First-principles data

CaLa4As5 (space group Immm) | r²SCAN+rVV10 | reflectance (450 nm): 27 % | reflectance (550 nm): 28 % | reflectance (633 nm): 27 % | reflectance (650 nm): 28 %
ScAl2N3 (space group #119), Fe incorporated on the Al sublattice (Fe_Al), site fraction 1/10 | optB88-vdW | calculated widest gap near the Fermi level: 0.973 eV | calculated gap between filled and empty levels: 0.973 eV
Y5Mg4Au (space group #123) | DFT (r2SCAN) | plasma frequency: 3.17 eV | rms Fermi velocity: 3.69 ×10⁵ m/s | resistivity times mean free path: 19.5 ×10⁻¹⁶ Ω m² | lowest plasma frequency: 2.96 eV | highest plasma frequency: 3.28 eV | resistivity times mean free path along best axis: 18.2 ×10⁻¹⁶ Ω m²
ScHfP2 (space group R-3m), (10-10) surface, 5.3 Å film | DFT-PBEsol | surface energy: 2.2 J/m2